Computed values

Sc4Os2InAl [Pmmm]; DFT (PBE); volume of the conventional unit cell (8 atoms) 151.1 Å³
Pd6Al5 [Immm]; DFT (r2SCAN); volume of the conventional unit cell (Z = 2) 326.0 Å³
LiCo2Ge [Fm-3m]; DFT (r2SCAN); volume of the conventional unit cell (Z = 4) 172.3 Å³
ScZrAl4 [F-43m]; DFT (r2SCAN); volume of the conventional unit cell 425.8 Å³; number of formula units Z 4
Zn6Se4TeS [C222]; DFT (PBEsol); volume of the conventional unit cell (Z = 2) 544.9 Å³; volume per atom 22.71 Å³
Li2MgSnTe4 [I-4]; DFT (PBEsol); volume of the conventional unit cell (Z = 2) 515.6 Å³; volume per atom 32.22 Å³
SrMn2Sn2 [I4/mmm]; DFT (PBEsol); volume of the conventional unit cell (10 atoms) 229.0 Å³; volume per atom 22.90 Å³
BaLa6ThAs7S [P4/mmm]; r2SCAN+rVV10; volume of the conventional unit cell 470.1 Å³; number of atoms in the cell 16
Cs4HgGa12Sb6P4 [I-43m]; DFT (r2SCAN); volume of the conventional unit cell (Z = 2) 1383 Å³; volume per atom 25.62 Å³
ScInN2 [P4/mmm]; DFT (PBEsol); volume of the conventional unit cell 47.52 Å³; number of formula units Z 1
MgTlO6I [P312]; DFT (r2SCAN); volume of the conventional unit cell (9 atoms) 109.2 Å³
CoNiGeSi [P21]; DFT (PBE); volume of the conventional unit cell (8 atoms) 95.80 Å³
CaHo6Se8 [Fm-3m]; DFT (r2SCAN); volume of the conventional unit cell 1483 Å³; number of atoms in the cell 60
C3S2 [Cmce]; r2SCAN+rVV10; volume of the conventional unit cell 408.8 Å³; number of formula units Z 4
La4Pb3SiO4 [I4mm]; MACE-MPA-0 (machine-learned potential); volume of the conventional unit cell 554.6 Å³; number of formula units Z 2
Nb4ZnPbC2 [P-6m2]; MACE-MPA-0 (machine-learned potential); volume of the conventional unit cell (8 atoms) 126.1 Å³
HfInN2 [P4/mmm]; DFT (r2SCAN); volume of the conventional unit cell 49.67 Å³; number of formula units Z 1
La4Y2Ge3Se3 [C2/m]; DFT (PBEsol); volume of the conventional unit cell 650.5 Å³; number of formula units Z 2
ScBi2GaO6 [R3]; DFT (PBE); volume of the conventional unit cell (hexagonal axes, 30 atoms) 402.0 Å³
scheelite ZrGeO4; DFT (PBEsol); volume of the conventional unit cell 249.8 Å³; number of atoms in the cell 24
Heusler NbNi2Sn; PET-OMat-S (machine-learned potential); volume of the conventional unit cell 237.5 Å³; number of atoms in the cell 16
TiCoPtAl [F222]; PET-OMat-S (machine-learned potential); volume of the conventional unit cell 221.7 Å³; number of atoms in the cell 16; volume per atom 13.86 Å³
YIr3B [Pm-3m]; DFT (r2SCAN); volume of the conventional unit cell 74.05 Å³; number of atoms in the cell 5
BaCuScS3 [Cmcm]; DFT (r2SCAN); volume of the conventional unit cell 513.6 Å³; number of formula units Z 4